Mg4NiO5 in I4/mmm, #139, temperature: 300
functional: r²SCAN+U
remark: without scattering by spins
lattice thermal conductivity in its best direction at 300 K by the Boltzmann equation in r2SCAN+U: 34.61 W/(m K)
mean lattice thermal conductivity with one isotope of each element at 300 K by the Boltzmann equation in r2SCAN+U: 33.09 W/(m K)
lattice thermal conductivity along a at 300 K by the Boltzmann equation in r2SCAN+U: 34.61 W/(m K)
lattice thermal conductivity along b at 300 K by the Boltzmann equation in r2SCAN+U: 34.61 W/(m K)
lattice thermal conductivity along c at 300 K by the Boltzmann equation in r2SCAN+U: 23.79 W/(m K)